HfGa12 in Fm-3m by r²SCAN (remark: doubtful: two programs disagree under PBEsol) -> unit cell volume 1148 Å³, number of formula units Z 4, volume per atom 22.08 Å³
Hf2WC2N in Imm2 by HSE06 -> unit cell volume (Z = 2) 137.1 Å³
AuPAs in P3m1 by GGA-PBEsol -> unit cell volume 52.26 Å³, number of formula units Z 1
PbGe in F-43m by GGA-PBE -> unit cell volume (8 atoms) 267.8 Å³
NaLuRhSb in P4222 by r²SCAN -> unit cell volume (16 atoms) 334.6 Å³
Sc3ZnN in Cmcm by HSE06 -> unit cell volume 343.6 Å³, number of atoms in the cell 20, volume per atom 17.18 Å³
Al5P2As3 in I-4m2 by GGA-PBEsol -> unit cell volume 437.1 Å³, number of formula units Z 2
indium in I4/mmm by HSE06 -> unit cell volume (2 atoms) 53.27 Å³
Mg2RuCl6 in C2/m by r²SCAN -> unit cell volume 403.4 Å³, number of atoms in the cell 18
NaTlO2 in R-3m by MACE-MPA-0+D3(BJ) (machine-learned potential) -> unit cell volume (hexagonal axes, Z = 3) 162.9 Å³
AlSbO2 in C2/m by HISS -> unit cell volume (Z = 2) 100.6 Å³
Li4InRh3O8 in R-3m by r²SCAN -> unit cell volume (hexagonal axes, 48 atoms) 467.5 Å³, volume per atom 9.740 Å³